Simulation summary

| compound | theory | remark | total thermal conductivity at 100 K [W/(m K)] | total thermal conductivity at 150 K [W/(m K)] | total thermal conductivity at 200 K [W/(m K)] | total thermal conductivity at 250 K [W/(m K)] | total thermal conductivity at 400 K [W/(m K)] | total thermal conductivity at 500 K [W/(m K)] |
|---|---|---|---|---|---|---|---|---|
| amorphous Cu71Zr29 | r2SCAN meta-GGA | a learned potential made the glass; this method failed its lab check | 2.15 | 3.01 | 3.82 | 4.60 | 6.91 | 8.44 |
| amorphous W70B18Nb12 | r2SCAN meta-GGA | a learned potential made the glass; this method failed its lab check | 2.02 | 2.85 | 3.65 | 4.43 | 6.78 | 8.41 |